DFT results

tetragonal TlSe [I4/mcm, tetragonal], temperature: 300, carriers: electrons, doping: 19 by phonons at Γ and the response to a field (r2SCAN+rVV10) => polar phonon effective energy ħω_eff 12 meV